Calculated properties

formula, space group, case, functional, remark, result
TaRuPtPd, Pmmm, "neutral Pt_Ta, 32-atom supercell", DFT (PBEsol), -, average DOS within approximately ±0.4 eV of the Fermi level 0.803 states/eV per atom
Cu6Zn6In, C2/m, "neutral Va_Zn (site 3 of 3), 26-atom supercell", r²SCAN+SOC, -, average DOS within approximately ±0.4 eV of the Fermi level 0.262 states/eV per atom
Fe2RuCo3Ga6, C2/m, -, SOGGA11, -, average DOS within approximately ±0.4 eV of the Fermi level 0.971 states/eV per atom; DOS spin polarization near EF -14.04 %; maximum local spin moment 0.402 μ_B
Sr4In2Zn6Sn3Ge5, Fmm2, +1.5% equibiaxial strain in (001), DFT (LDA), -, average DOS within approximately ±0.4 eV of the Fermi level 0.239 states/eV per atom
WHfSe3Te, P3m1, -, hybrid DFT (HSE06), -, average DOS within approximately ±0.4 eV of the Fermi level 0.228 states/eV per atom
Sc4TiAl3, P4/mmm, "neutral Va_Ti, 32-atom supercell", HSEsol, -, average DOS within approximately ±0.4 eV of the Fermi level 0.393 states/eV per atom; DOS spin polarization near EF -4.64 %; total spin magnetic moment of the cell 9.509 μ_B; maximum local spin moment 1.900 μ_B
W2Re2S5Te3, P3m1, -1% biaxial strain in the (0001) plane, rev-vdW-DF2, -, average DOS within approximately ±0.4 eV of the Fermi level 0.335 states/eV per atom; energy difference ΔE with respect to the unstrained lattice 2.747 meV per atom; half-trace of the in-plane stress tensor (compression negative) -2.268 GPa
Ir4Pt6Ni2CuAu3, P1, at 1.5 gigapascals, DFT (PBEsol), -, average DOS within approximately ±0.4 eV of the Fermi level 1.170 states/eV per atom
Zr3AlN, Cmcm, "B_N, substituted fraction x = 1/6", optB86b-vdW, -, average DOS within approximately ±0.4 eV of the Fermi level 0.658 states/eV per atom
Cu8Ge, I4/mmm, -, DFT (LDA), -, average DOS within approximately ±0.4 eV of the Fermi level 0.300 states/eV per atom
TaCu2Al, Cmmm, -, DFT (PBEsol), -, average DOS within approximately ±0.4 eV of the Fermi level 0.502 states/eV per atom
Ag8Sn3, C2/m, "Sb_Sn (next to 11 Ag and 1 Sn), substituted fraction x = 1/9", hybrid DFT (HSE06), -, average DOS within approximately ±0.4 eV of the Fermi level 0.261 states/eV per atom
CuCoAs, P4/nmm, "Sn substituting for As, 1 in 8", DFT (PBEsol), -, average DOS within approximately ±0.4 eV of the Fermi level 0.647 states/eV per atom; maximum local spin moment 0.000 μ_B
Ti2IrAl3, P63/mmc, -, HISS, -, average DOS within approximately ±0.4 eV of the Fermi level 0.364 states/eV per atom; DOS spin polarization near EF 21.97 %; maximum local spin moment 1.175 μ_B
Hf4SnPbAs6, I-42m, +0.8% biaxial strain in the (100) plane, optB88-vdW, doubtful, average DOS within approximately ±0.4 eV of the Fermi level 0.404 states/eV per atom
Pt2CoNiCu2Al4, Cm, -, OFR2, -, average DOS within approximately ±0.4 eV of the Fermi level 0.568 states/eV per atom
Y2Zr2N3, P-1, -, BEEF-vdW, -, average DOS within approximately ±0.4 eV of the Fermi level 0.396 states/eV per atom
Cr3Co5, Cmmm, -, DFT (LDA), -, average DOS within approximately ±0.4 eV of the Fermi level 1.579 states/eV per atom; maximum local spin moment 0.000 μ_B
TaMnSe5, P21/m, FM state, hybrid DFT (HSE06), -, average DOS within approximately ±0.4 eV of the Fermi level 0.157 states/eV per atom; DOS spin polarization near EF 58.27 %; maximum local spin moment 4.035 μ_B
TaW7, Pm-3, -, HSEsol, doubtful, average DOS within approximately ±0.4 eV of the Fermi level 0.387 states/eV per atom
Zr2TaNb3N6, Pm, -, DFT (PBEsol), doubtful: it relaxed to a cell whose proportions differ from the given one's by over 8%, average DOS within approximately ±0.4 eV of the Fermi level 0.326 states/eV per atom
Ca2MgNi2, C2/m, "Zn substituting for Mg, 1 in 7", AM05, -, average DOS within approximately ±0.4 eV of the Fermi level 0.499 states/eV per atom
MnIrZn4, C2/m, +1.5% uniaxial strain along [100], hybrid DFT (HSE06), -, average DOS within approximately ±0.4 eV of the Fermi level 0.163 states/eV per atom; maximum local spin moment 4.268 μ_B
Mo6IrCu, Pm-3, "Pt_Cu, substituted fraction x = 1/4", WC, -, average DOS within approximately ±0.4 eV of the Fermi level 0.999 states/eV per atom
YSi3, I4/mmm, "Yb substituting for Y (site 1 of 2), 1 in 8", PBEsol+U+SOC, -, average DOS within approximately ±0.4 eV of the Fermi level 0.359 states/eV per atom
Co7Pt6, R-3m, -, PBEsol+SOC, -, average DOS within approximately ±0.4 eV of the Fermi level 1.262 states/eV per atom; maximum local spin moment 1.840 μ_B; maximum magnitude of the site-projected orbital moment 0.108 μ_B
1T-HfTe2, P-3m1, "Mg substituting for Hf, 11.1% Mg", hybrid DFT (HSE06), -, average DOS within approximately ±0.4 eV of the Fermi level 0.249 states/eV per atom
Ge3Nb3N4O6, Amm2, -, DFT (PBEsol), -, average DOS within approximately ±0.4 eV of the Fermi level 0.214 states/eV per atom
BaScAs, P4/nmm, "Pb_As, substituted fraction x = 1/8", DFT (r2SCAN), -, average DOS within approximately ±0.4 eV of the Fermi level 0.932 states/eV per atom
YRh6Si4, P-6m2, "neutral Va_Rh (4-fold site), 33-atom supercell", AM05, -, average DOS within approximately ±0.4 eV of the Fermi level 0.377 states/eV per atom
NbSi7C8, P-4m2, "In_Si (site 3 of 3), substituted fraction x = 1/14", hybrid DFT (HSE06), -, average DOS within approximately ±0.4 eV of the Fermi level 0.157 states/eV per atom
Nb4WSe10, R3m, -, GFN1-xTB (tight binding), -, average DOS within approximately ±0.4 eV of the Fermi level 0.863 states/eV per atom